Calculated properties

Q: What does r²SCAN+SOC give for Al2SrP2 (space group R-3m)?
A: The calculated Eg^dir is 1.706 eV.